1. monoclinic Mg₅In₂Ga₅ (C2/m): r2SCAN In 5s partial density of states at the Fermi level per eV per In atom 0.11, In 5p partial density of states at the Fermi level per eV per In atom 0.41, Ga 4s partial density of states at the Fermi level per eV per Ga atom 0.11, Ga 4p partial density of states at the Fermi level per eV per Ga atom 0.36
2. monoclinic Sr₃Cu₂Ga₄ (C2/m): r2SCAN Sr 4d partial density of states at the Fermi level per eV per Sr atom 0.45, Cu 3d partial density of states at the Fermi level per eV per Cu atom 0.11, Ga 4s partial density of states at the Fermi level per eV per Ga atom 0.033, Ga 4p partial density of states at the Fermi level per eV per Ga atom 0.55
3. orthorhombic BiIn₃Te₄ (Immm): r²SCAN+rVV10 Bi 6s partial density of states at the Fermi level per eV per Bi atom 0.025, Bi 6p partial density of states at the Fermi level per eV per Bi atom 0.67, In 5s partial density of states at the Fermi level per eV per In atom 0.44, In 5p partial density of states at the Fermi level per eV per In atom 0.18, Te 5s partial density of states at the Fermi level per eV per Te atom 0.036, Te 5p partial density of states at the Fermi level per eV per Te atom 0.48
4. monoclinic ordered Au₃Ga₀.₅Al₁.₅ (P2₁/m): r2SCAN Au 5d partial density of states at the Fermi level per eV per Au atom 0.060, Ga 4s partial density of states at the Fermi level per eV per Ga atom 0.11, Ga 4p partial density of states at the Fermi level per eV per Ga atom 0.30, Al 3p partial density of states at the Fermi level per eV per Al atom 0.26
5. tetragonal LaNiPdSnSb (P4/nmm): r2SCAN Sb 5s partial density of states at the Fermi level per eV per Sb atom 0.027, Sb 5p partial density of states at the Fermi level per eV per Sb atom 0.35
6. monoclinic La₆RhAu₂ (P2₁/c): r2SCAN La 5d partial density of states at the Fermi level per eV per La atom 1.06, La 4f partial density of states at the Fermi level per eV per La atom 0.12, Rh 4d partial density of states at the Fermi level per eV per Rh atom 0.20, Au 5d partial density of states at the Fermi level per eV per Au atom 0.058
7. orthorhombic SrAcGa₃ (Cmcm): r2SCAN Sr 4d partial density of states at the Fermi level per eV per Sr atom 0.51, Ac 6d partial density of states at the Fermi level per eV per Ac atom 0.85, Ac 5f partial density of states at the Fermi level per eV per Ac atom 0.076, Ga 4s partial density of states at the Fermi level per eV per Ga atom 0.010, Ga 4p partial density of states at the Fermi level per eV per Ga atom 0.38
8. hexagonal ScZrPt₄Ga₂ (P-6m2): r2SCAN Sc 3d partial density of states at the Fermi level per eV per Sc atom 0.61, Zr 4d partial density of states at the Fermi level per eV per Zr atom 0.74, Pt 5d partial density of states at the Fermi level per eV per Pt atom 0.19, Ga 4s partial density of states at the Fermi level per eV per Ga atom 0.034, Ga 4p partial density of states at the Fermi level per eV per Ga atom 0.61